Simulation summary

When CdSn₃O₄ (#99) is calculated with MACE-MPA-0+D3(BJ) (machine-learned potential), the unit cell volume (8 atoms) is 142.0 Å³.
We ran MACE-MPA-0+D3(BJ) (machine-learned potential) on BSb (P42/mnm) and found that its cell volume V is 152.9 Å³, its number of atoms in the cell is 8 and its volume per atom is 19.12 Å³.
We ran MACE-MPA-0 (machine-learned potential) on BeZn₄Se₂Te₃ (#8) and found that its unit cell volume (Z = 2) is 515.5 Å³.
We ran r2SCAN+rVV10 on CuCo₂ScO₆ (#146) and found that its cell volume (hexagonal axes) is 283.5 Å³ and its number of formula units Z is 3.
When BNH₅Br (#36) is calculated with rev-vdW-DF2, the volume of the conventional unit cell is 342.6 Å³ and the number of formula units Z is 4.
We ran GFN1-xTB (tight binding) on In2AlP3 (I-4m2) and found that its unit cell volume is 294.7 Å³ and its number of atoms in the cell is 12.
We ran r²SCAN on Ca₂YP (#59) and found that its cell volume (Z = 4) is 537.6 Å³.
When Mo₃Mn₃Ir₃Si₂Ge (#44) is calculated with r2SCAN+rVV10 (remark: doubtful), the unit cell volume is 324.2 Å³ and the number of formula units Z is 2.
We ran PBEsol on Hf₈C₅ (#166) and found that its unit-cell volume (hexagonal axes) is 584.6 Å³ and its number of formula units Z is 3.
We ran PET-OMat-S (machine-learned potential) on La₂InCuSi₂ (#187) and found that its unit cell volume (6 atoms) is 141.0 Å³.
When TiNbPt₆ (#123) is calculated with PET-MAD-S 1.6 (machine-learned potential), the volume of the unit cell (8 atoms) is 123.1 Å³.
We ran r2SCAN+rVV10 on RaHoAgS₃ (#12) and found that its cell volume V (Z = 4) is 601.0 Å³.
We ran r2SCAN+U on Mo7O(P2O7)6 (Pm) and found that its unit cell volume is 857.5 Å³, its number of formula units Z is 1 and its volume per atom is 13.83 Å³.
When β-K2SO4-type Ba₂SiO₄ is calculated with PBE, the conventional cell volume is 459.5 Å³ and the number of formula units Z is 4.
We ran PBEsol on ZnMoN2 (P-3m1) and found that its unit cell volume is 158.6 Å³, its number of formula units Z is 4 and its volume per atom is 9.913 Å³.
We ran PET-MAD-S 1.6 (machine-learned potential) on Zr₃VC₃N (#160) and found that its unit-cell volume (hexagonal axes, 24 atoms) is 283.0 Å³.